chalcopyrite magnesium silicon phosphide was studied in MS1, where its unit cell volume (Z = 4) equals 335.0 Å³. Cd5STe4 (R3m) was studied in rVV10, where its unit cell volume (hexagonal axes) equals 1032 Å³ and its number of atoms in the cell equals 30. BaBe2PAs (I4mm) was studied in DFT-HSE06, where its unit cell volume equals 187.0 Å³, its number of formula units Z equals 2 and its volume per atom equals 18.70 Å³. Within DFT-r2SCAN, intermetallic TaCu5 (R-3c) is found to have a unit cell volume (hexagonal axes, Z = 6) of 456.4 Å³ and a volume per atom of 12.68 Å³. intermetallic Zr2Fe17 (P63/mmc) was studied in DFT-r2SCAN, where its unit cell volume (Z = 2) equals 500.8 Å³. Within RPBE, hcp Ag (P63/mmc) is found to have a unit cell volume of 37.42 Å³, a number of atoms in the cell of 2 and a volume per atom of 18.71 Å³. Ca3MgZn2N2As2 (Pm) was studied in DFT-r2SCAN, where its unit cell volume (Z = 1) equals 185.5 Å³ and its volume per atom equals 18.55 Å³. Within DFT-PBEsol, Cs2GeF2BrCl3 (Fmm2) is found to have a unit cell volume (36 atoms) of 1023 Å³. Within DFT-r2SCAN, the lanthanum platinum germanide LaPt2Ge (Pnma) is found to have a unit cell volume (Z = 4) of 319.5 Å³. Within DFT (LDA), RbPbSbBr6 (P312) (remark: doubtful: it relaxed to a cell whose proportions differ from the given one's by over 8%) is found to have a unit cell volume of 328.0 Å³, a number of atoms in the cell of 9 and a volume per atom of 36.44 Å³. NaLi2O9 (Imm2) was studied in MACE-MPA-0 (machine-learned potential) (remark: doubtful: it relaxed to a cell whose proportions differ from the given one's by over 8%), where its unit cell volume equals 280.2 Å³ and its number of atoms in the cell equals 24. Within SevenNet-0 (machine-learned potential), GeSiN2O (Cm) is found to have a unit cell volume (20 atoms) of 261.4 Å³. Within optB88-vdW, cubic indium nitride is found to have a unit cell volume (Z = 4) of 131.9 Å³. La2TeS (R3m) was studied in DFT-PBEsol, where its unit cell volume (hexagonal axes, 12 atoms) equals 341.7 Å³. Sr2AgS2I2 (I4/mmm) was studied in r²SCAN+rVV10, where its unit cell volume equals 409.2 Å³ and its number of atoms in the cell equals 14. Within rev-vdW-DF2, D019 Mg3Y is found to have a unit cell volume (8 atoms) of 201.9 Å³ and a volume per atom of 25.23 Å³. Within DFT-r2SCAN, Cu2NbO4F (C2) is found to have a unit cell volume of 2008 Å³ and a number of formula units Z of 20. Within DFT-HSE06, NaGaSTe (Cc) is found to have a unit cell volume (Z = 4) of 448.5 Å³ and a volume per atom of 28.03 Å³. Within DFT (LDA), intermetallic CdZrIrNi (F-43m) is found to have a unit cell volume (16 atoms) of 249.3 Å³. cubic iron germanide was studied in r²SCAN0, where its unit cell volume equals 112.6 Å³ and its number of formula units Z equals 4. MgCdGe2P4 (I-4) was studied in DFT (LDA), where its unit cell volume equals 343.9 Å³ and its number of formula units Z equals 2. Within DFT-r2SCAN, intermetallic Er2CuAl3 (R-3m) is found to have a unit cell volume (hexagonal axes) of 336.6 Å³ and a number of formula units Z of 3. Within DFT-r2SCAN, intermetallic HfNb2Cr8Al (R3m) is found to have a unit cell volume (hexagonal axes) of 492.5 Å³ and a number of atoms in the cell of 36. Within DFT-r2SCAN, intermetallic Mn2CoPtNi12 (I4/mmm) is found to have a unit cell volume (Z = 2) of 360.6 Å³. Within DFT-r2SCAN, LiKSSe4 (I-4) is found to have a unit cell volume (14 atoms) of 429.1 Å³. Within DFT-r2SCAN, intermetallic Ni2MnIn (Fm-3m) is found to have a unit cell volume of 218.9 Å³ and a number of atoms in the cell of 16. Within r²SCAN+D3(BJ)-ATM, the strontium zirconium tantalum oxide Sr2ZrTaO6 (Fm-3m) is found to have a unit cell volume (Z = 4) of 544.0 Å³. Within DFT-r2SCAN, the calcium titanium nitride Ca4TiN4 (P-1) is found to have a unit cell volume of 282.1 Å³ and a number of formula units Z of 2. Within MACE-MPA-0 (machine-learned potential), intermetallic Co2PtNi4 (Imm2) is found to have a unit cell volume (Z = 2) of 164.7 Å³. MgSe (P63/mmc) was studied in DFT-r2SCAN, where its unit cell volume equals 98.32 Å³ and its number of atoms in the cell equals 4. Within SevenNet-0 (machine-learned potential), Al2AsSb (R3m) is found to have a unit cell volume (hexagonal axes, 12 atoms) of 319.1 Å³. Ti2SiN (R-3m) was studied in DFT-PBEsol, where its unit cell volume (hexagonal axes, 12 atoms) equals 147.3 Å³ and its volume per atom equals 12.28 Å³.